DFT results

r²SCAN+rVV10 gives Rb$_{3}$BeCl$_{5}$ (space group I4/mcm) a mean atomic volume of 27.8 Å³ per atom.
DFT-PBEsol predicts that antiperovskite Mn3PtN (space group Pm-3m) (remark: not the ground state) has a minimum optical phonon frequency ω$_{min}$ at the Γ point (imaginary modes negative) of 144.9 cm^-1.